Simulation summary

tetragonal CaMg₂NSb in P4/mmm, tetragonal was studied in SCAN+rVV10, where its mean electron effective mass equals 0.06 electron masses. Within r2SCAN+rVV10, amorphous SnO₂–ZnO–WO₃ (52 mol% SnO₂, 32 mol% ZnO, 16 mol% WO₃) (remark: a learned potential made the glass) is found to have a density of 6.29 g/cm³. Within PET-OMAD-S+D3(BJ) (machine-learned potential), rhombohedral SrSb₂SnO₆ in R3, rhombohedral ([0001] axis strained uniaxially by +1.5%) (remark: doubtful: it relaxed to a cell whose proportions differ from the given one's by over 8%) is found to have a volume of 15 Å³ per atom. monoclinic ZnAl₄O₇ (zinc aluminum oxide) in C2/c, monoclinic (at 300 kelvin) was studied in DFT (r2SCAN), where its frequency below which heat is carried (50%) equals 65 cm-1 and its frequency below which heat is carried (90%) equals 369 cm-1. Within hybrid DFT (HSE06), triclinic C₁₄H₂₀CoN₁₈S₂ in P1̄, triclinic is found to have a calculated least direct gap of 3.74 eV. Within DFT (r2SCAN), orthorhombic Pd₈Sn₂S (palladium tin sulfide) in Immm, orthorhombic is found to have a permittivity at 633 nm (ε1) of -4.9 and a permittivity at 633 nm (ε2) of 23. Within DFT (r2SCAN), rhombohedral intermetallic Sr₂Ca₂Pt₃ in R3̄m, rhombohedral is found to have a states at the Fermi level of 0.29 per eV per atom. triclinic PoCl₆F₂ in P1̄, triclinic was studied in r2SCAN with spin–orbit coupling, where its valence spin splitting equals 0.00 meV, its valence spin splitting coefficient α equals 0.00 eV Å, its conduction spin splitting equals 0.00 meV and its conduction spin splitting coefficient α equals 0.00 eV Å. Within r2SCAN+rVV10, CuInI3Br in P1 is found to have an electrons per atom (filled shells, Cu 3d) of 9.8, a band centre from the valence band top (filled shells, Cu 3d) of -0.90 eV, an electrons per atom (filled shells, In 5s) of 1.1, a band centre from the valence band top (filled shells, In 5s) of -6.64 eV, an electrons per atom (filled shells, In 5p) of 1.6 and an electrons per atom (filled shells, I 5p) of 5.2. Within MACE-MPA-0+D3(BJ) (machine-learned potential), hexagonal NaZnP (sodium zinc phosphide) in P6̄m2, hexagonal is found to have a lowest optical phonon at the zone centre (negative if imaginary) of 116.8 cm⁻¹. Within DFT (r2SCAN), rhombohedral intermetallic Mg₄Zn₂In in R3̄m, rhombohedral is found to have a mean Bader charge (Mg) of 1.43 e, a mean Bader charge (Zn) of -2.14 e and a mean Bader charge (In) of -1.44 e. Within DFT (r2SCAN), orthorhombic intermetallic Nb₁₁Cr in Cmmm, orthorhombic is found to have a bulk modulus of 178 GPa. tetragonal intermetallic MoMn₂Pd₉ in P4/mmm, tetragonal was studied in r2SCAN with spin–orbit coupling, where its magnetic anisotropy constant equals -0.48 MJ/m³ and its magnetic anisotropy energy equals -0.27 meV per magnetic atom. Within hybrid DFT (HSE06), cubic Eu₂Pt₂O₇ (europium platinum oxide) in Fd3̄m, cubic is found to have a calculated band gap of 2.5 eV. Sc4InSbO in Cmcm was studied in DFT (r2SCAN), where its mean Bader charge (Sc) equals 1.43 e, its mean Bader charge (In) equals -2.14 e, its mean Bader charge (Sb) equals -2.04 e and its mean Bader charge (O) equals -1.54 e. trigonal Rb₂MgNiH₆ (rubidium magnesium nickel hydride) in P3̄m1, trigonal was studied in DFT (r2SCAN), where its distance to the next valence band of its spin equals 0.13 eV.